Simulation summary

We ran a learned potential, which relaxed it where DFT didn't on Pt2Ni4P (space group P4/mmm) and found that its MLIP-relaxed volume is 12.44 Å3/atom, its MLFF formation energy at the MLFF-optimized geometry is -0.269 eV per atom and its ML-potential energy above competing phases at the potential's own optimised structure is 64 meV/atom. When KPdSb (space group Cmcm) is calculated with a learned potential, which relaxed it where DFT didn't, the MLIP-relaxed volume is 25.38 Å3/atom, the MLFF formation energy at the MLFF-optimized geometry is -0.557 eV per atom and the ML-potential energy above competing phases at the potential's own optimised structure is -25 meV/atom.